Computed values

formula & symmetry & system & functional & result \\
\hline
Fe2NiGa inverse Heusler alloy(110) & - & 8.0 Å film & SevenNet-0 (machine-learned potential) & γ_surf 1.6 J m-2 \\
ScTiTe4 & #10 & - & r²SCAN+rVV10 & mean Sc Bader volume 11.4 Å3; mean Ti Bader volume 11.1 Å3; mean Te Bader volume 37.5 Å3 \\
ZrTiGe2O8 & #82 & - & DFT-HSE06 & lattice constant a 4.770 angstrom; cell parameter along the c axis 10.42 angstrom; D_calc 5.778 g/cm^3; average nearest-neighbour interatomic distance 1.817 angstrom; shortest Zr–X distance (X in the first shell) 2.095 angstrom; maximum first-shell Zr–neighbour separation r_max 2.279 angstrom \\
calcium-ferrite-type CaGa2O4 & #62 & - & DFT-r2SCAN & root-mean-square displacement of Ca along one axis at 298 K 0.067 angstrom; root-mean-square displacement of Ga along one axis at 298 K 0.059 angstrom; root-mean-square displacement of O along one axis at 298 K 0.066 angstrom \\
chalcopyrite CuGaS2 & I-42d & (101) surface & DFT-r2SCAN & γ_surf 0.6 J m-2 \\
La3Re2O9 & #2 & - & r²SCAN+rVV10 & E_form -2.9 eV per atom \\
HgCd2Te2Se & Cmc21 & F on Te's site & r²SCAN+rVV10 with HSE06 band edges & (+1/-1) defect level above the top of the valence band 0.80 eV; (+1/-1) defect level below the bottom of the conduction band 0.21 eV \\
Rh4Zn2AlSn(101) & #123 & top layer 2 Zn, then 2 Rh & DFT-r2SCAN & vacuum work function 4.3 eV \\
CrS2IO8 & C2/m & - & r²SCAN+U & E(VB) − E(VB−1) in the spin channel of the valence-band maximum 0.11 eV \\
Pb2Mo(PO4)(P2O7) & #14 & - & DFT-HSE06 & maximum absolute local magnetic moment on Mo (atomic-sphere integration) 1.75 μ_B \\
V4Ru3Ir & #47 & - & DFT-r2SCAN & average interband dielectric loss factor ε″ over the 800–2500 nm band 34 \\
La2PtAs2 & #194 & Bi_As center (6-fold site), 1 in 12 & DFT-r2SCAN & lattice constant a 4.395 angstrom; cell parameter along the c axis 15.43 angstrom; doped-site bond distance d_avg, averaged over the 6 nearest neighbours 3.255 angstrom; ΔV_atom/V_atom 1.402 % \\
Hf3MnCo8 & #160 & - & DFT-r2SCAN & magnetization 0.98 T; spin polarization at the Fermi level -50 % \\
4H-SiC & P63mc & B on Si's site next to F on C's site & DFT-HSE06 & (+2/0) defect level above the top of the valence band 1.76 eV; (+2/0) defect level below the bottom of the conduction band 1.38 eV \\
LaAs3O9 & Cmcm & - & DFT-r2SCAN & computed electronic band gap 1.8 eV \\
CdIn2GeN4 & #121 & - & HSE06 + SOC & undoped electrical conductivity over relaxation time at 900 K 0.0080 ×10¹⁸ per Ω m s \\